We ran r²SCAN on Ba4Re6O19 (I23) and found that its N(E_F) including spin-orbit coupling is 0.29 per eV per atom. When Sc2RuSn (P4/mmm) is calculated with r²SCAN, the N(E_F) including spin-orbit coupling is 0.28 per eV per atom. We ran r²SCAN on LaIrPtGa2 (P4/nmm) and found that its N(E_F) including spin-orbit coupling is 0.47 per eV per atom. When Ba6NiPdAu2 (R3) is calculated with r²SCAN, the N(E_F) including spin-orbit coupling is 0.49 per eV per atom. We ran r²SCAN on Cu4Au3Ga (Immm) and found that its N(E_F) including spin-orbit coupling is 0.25 per eV per atom. We ran r²SCAN on Ba2Mg3AlSn4 (P-4m2) and found that its N(E_F) including spin-orbit coupling is 0.19 per eV per atom. When La2ScHfP4 (P2/m) is calculated with r²SCAN, the N(E_F) including spin-orbit coupling is 0.22 per eV per atom and the E_coh with spin-orbit coupling is 5.57 eV atom⁻¹. When Hf2TiZn (P4/mmm) is calculated with r²SCAN, the N(E_F) including spin-orbit coupling is 0.85 per eV per atom and the E_coh with spin-orbit coupling is 4.65 eV atom⁻¹. When TiPd6Au2 (C2/m) is calculated with r²SCAN, the N(E_F) including spin-orbit coupling is 0.42 per eV per atom. When Li2UPu3S6 (C2/m) is calculated with r²SCAN, the N(E_F) including spin-orbit coupling is 0.40 per eV per atom. When CrPd14Te (P4/mmm) is calculated with r²SCAN, the N(E_F) including spin-orbit coupling is 1.16 per eV per atom. When SrAuAl3 (I4mm) is calculated with r²SCAN, the N(E_F) including spin-orbit coupling is 0.36 per eV per atom. We ran r²SCAN on Sc5Ni4Ir (P4/mmm) and found that its N(E_F) including spin-orbit coupling is 0.56 per eV per atom and its E_coh with spin-orbit coupling is 5.07 eV atom⁻¹. When Nb2Co3Ir (P6_3/mmc) is calculated with r²SCAN, the N(E_F) including spin-orbit coupling is 1.20 per eV per atom and the E_coh with spin-orbit coupling is 5.71 eV atom⁻¹. When CoTe2 (P63mc) is calculated with r2SCAN+rVV10, the N(E_F) including spin-orbit coupling is 0.46 per eV per atom. When Ag3BiTe4 (C2/m) is calculated with r2SCAN+rVV10, the N(E_F) including spin-orbit coupling is 0.39 per eV per atom. When ZrTa4Mo5 (P4/mmm) is calculated with r²SCAN, the N(E_F) including spin-orbit coupling is 0.85 per eV per atom. When SrRhPdSb2 (P4/nmm) is calculated with r²SCAN, the N(E_F) including spin-orbit coupling is 0.48 per eV per atom. We ran r²SCAN on AlTa4Se8 (F-43m) and found that its N(E_F) including spin-orbit coupling is 0.57 per eV per atom. When TiTaGe2As2 (P4mm) is calculated with r²SCAN, the N(E_F) including spin-orbit coupling is 0.23 per eV per atom. When Y4IrAg (F-43m) is calculated with r²SCAN, the N(E_F) including spin-orbit coupling is 0.93 per eV per atom. We ran r²SCAN on Mg5AuIn (P4/mmm) and found that its N(E_F) including spin-orbit coupling is 0.31 per eV per atom. We ran r²SCAN on Sr2AuIn5 (Cmcm) and found that its N(E_F) including spin-orbit coupling is 0.36 per eV per atom. We ran r²SCAN on Hf2ZrNbN4 (P2/m) and found that its N(E_F) including spin-orbit coupling is 0.35 per eV per atom and its E_coh with spin-orbit coupling is 7.11 eV atom⁻¹.